Calculated properties

Crystal	Space group	Functional	Result
SnSi₅	C2/m	MACE-MPA-0 (machine-learned potential)	conventional cell volume 542.1 Å³; number of atoms in the cell 24; volume per atom 22.59 Å³
LaHfTaO₆	Pna2₁	r2SCAN	conventional cell volume 482.0 Å³; number of atoms in the cell 36
Td-tantalum iridium telluride	-	MACE-MPA-0+D3(BJ) (machine-learned potential)	unit cell volume 618.3 Å³; number of atoms in the cell 24; volume per atom 25.76 Å³
Ca₂NiPdIn₄	Amm2	MACE-MPA-0 (machine-learned potential)	unit cell volume 361.9 Å³; number of atoms in the cell 16